DFT results

| Formula | Space group | Case | Method | Tensile surface stress averaged over directions [N/m] |
|---|---|---|---|---|
| manganese(III) hydrogen diphosphate (MnHP2O7) | P2_1/c | (100) surface plane, Mn-terminated, with a half layer of O, a half layer of O and PO beneath | r2SCAN+U | -0.4 |
| Ho2Ni2Pb | Cmmm | (110) surface, ending in Ho over Ni | DFT (r2SCAN) | 1.5 |
| KSrNb2O6F(001) surface | Immm | K-terminated, with 2 O beneath | DFT (r2SCAN) | -0.6 |
| MgHg2S3(100) surface | Cmc2_1 | HgS-terminated, with MgS beneath | r2SCAN+rVV10 | 0.1 |